Simulation summary

formula & symmetry & theory & remark & result \\
\hline
B4O5S & P21/m & r²SCAN+rVV10 & - & conventional cell volume 243.6 Å³; number of atoms in the cell 20; volume per atom 12.18 Å³ \\
HfFe$_{2}$CaO$_{6}$ & R3 & DFT (PBEsol) & not the ground state; doubtful & conventional cell volume (hexagonal axes) 322.1 Å³; number of atoms in the cell 30 \\
HfTeH2 & R3m & MS0 & - & conventional cell volume (hexagonal axes, 12 atoms) 162.2 Å³ \\
Zn$_{5}$Pd & P-62m & DFT (PBEsol) & - & conventional cell volume (6 atoms) 82.34 Å³; volume per atom 13.72 Å³ \\
InSrKBr$_{6}$ & P-31c & r²SCAN+rVV10 & - & conventional cell volume 641.9 Å³; number of atoms in the cell 18 \\
Sn$_{3}$CuHf$_{5}$ & P6$_{3}$/mcm & r²SCAN+rVV10 & - & conventional cell volume (Z = 2) 362.3 Å³ \\
Bi$_{3}$Mg$_{4}$Li$_{4}$As & P-43m & DFT (PBEsol) & - & conventional cell volume 287.2 Å³; number of atoms in the cell 12 \\
TiHfS$_{4}$ & Imma & r2SCAN meta-GGA & - & conventional cell volume (24 atoms) 512.5 Å³ \\